According to r2SCAN, Sc4Au5In in P4/mmm has a calculated band gap with spin-orbit coupling of 0.00 eV. According to r²SCAN+rVV10, Sr3Bi4 in Cmcm, orthorhombic has an electrons per atom (filled shells, Bi 6s) of 1.9, a band centre from the Fermi level (filled shells, Bi 6s) of -10.79 eV, an electrons per atom (filled shells, Bi 6p) of 4.0 and a band centre from the Fermi level (filled shells, Bi 6p) of -2.29 eV.